formula, symmetry, functional, result
CaAlO(BO3), Ccc2, r²SCAN, isochoric heat capacity (50 K) 14.7 J/(mol K); isochoric heat capacity (100 K) 43.4 J/(mol K); isochoric heat capacity (200 K) 84.7 J/(mol K); isochoric heat capacity (298 K) 111.3 J/(mol K); isochoric heat capacity (600 K) 149.1 J/(mol K); isochoric heat capacity (1000 K) 163.8 J/(mol K)
SnAu₁₄Pt, "Amm2, orthorhombic", r²SCAN, energy above hull 68 meV/atom; cohesive energy 3.56 eV/atom; states at Fermi level 0.35 per eV per atom; unenhanced Sommerfeld coefficient 13.0 mJ/(mol K²); density 18.06 g/cm³; formation energy with spin-orbit coupling -0.004 eV/atom
VTiC, "Pnma, orthorhombic", r²SCAN, energy above hull 66 meV/atom; cohesive energy 6.29 eV/atom; states at Fermi level 0.50 per eV per atom; unenhanced Sommerfeld coefficient 3.57 mJ/(mol K²); density 5.15 g/cm³
CrB-type PdZr, -, r²SCAN, lowest optical phonon at the zone centre (negative if imaginary) 103.4 cm⁻¹; mean linear thermal expansion coefficient at 300 K 8.365 10⁻⁶/K; mean Grüneisen parameter at 300 K 1.704; heat capacity at constant pressure at 300 K 49.62 J/(mol K); entropy at 298.15 K 77.40 J/(mol K)
C14 Laves phase Au₂K, "P6₃/mmc, hexagonal", r²SCAN, isochoric heat capacity (50 K) 43.2 J/(mol K); isochoric heat capacity (100 K) 63.3 J/(mol K); isochoric heat capacity (200 K) 71.7 J/(mol K); isochoric heat capacity (298 K) 73.2 J/(mol K); isochoric heat capacity (600 K) 74.4 J/(mol K); isochoric heat capacity (1000 K) 74.7 J/(mol K)
Cu2AlInSe4, I-4, r²SCAN, mean linear thermal expansion coefficient at 300 K 8.884 10⁻⁶/K; mean Grüneisen parameter at 300 K 0.990; heat capacity at constant pressure at 300 K 188.96 J/(mol K); entropy at 298.15 K 292.56 J/(mol K)
WZrGe, "Pnma, orthorhombic", r²SCAN, energy above hull 52 meV/atom; cohesive energy 6.38 eV/atom; states at Fermi level 0.38 per eV per atom; unenhanced Sommerfeld coefficient 2.67 mJ/(mol K²); density 11.03 g/cm³; formation energy with spin-orbit coupling -0.524 eV/atom
NiCaGe₂, "Cmcm, orthorhombic", r²SCAN, isochoric heat capacity (50 K) 26.8 J/(mol K); isochoric heat capacity (100 K) 63.2 J/(mol K); isochoric heat capacity (200 K) 87.6 J/(mol K); isochoric heat capacity (298 K) 94.0 J/(mol K); isochoric heat capacity (600 K) 98.4 J/(mol K); isochoric heat capacity (1000 K) 99.2 J/(mol K)
AuGa(s), -, r²SCAN, volume change on forming from the elements -3.50 %; heat of formation -42.14 kJ/mol; energy above competing phases -7.26 kJ/mol
Al₃Cu₆Sr₂, "R3̄c, rhombohedral", r²SCAN, energy above hull 73 meV/atom; cohesive energy 3.62 eV/atom; states at Fermi level 0.33 per eV per atom; unenhanced Sommerfeld coefficient 8.6 mJ/(mol K²); density 5.46 g/cm³
Pu₃InBa₄O₁₂, "Im3̄m, cubic", r²SCAN, energy above hull 32 meV/atom; cohesive energy 5.79 eV/atom; states at Fermi level 0.16 per eV per atom; unenhanced Sommerfeld coefficient 7.8 mJ/(mol K²); density 8.06 g/cm³; formation energy with spin-orbit coupling -3.109 eV/atom
CaSrSeS, "R3m, rhombohedral", r2SCAN+rVV10, isochoric heat capacity (50 K) 28.0 J/(mol K); isochoric heat capacity (100 K) 65.6 J/(mol K); isochoric heat capacity (200 K) 88.8 J/(mol K); isochoric heat capacity (298 K) 94.4 J/(mol K); isochoric heat capacity (600 K) 98.4 J/(mol K); isochoric heat capacity (1000 K) 99.2 J/(mol K)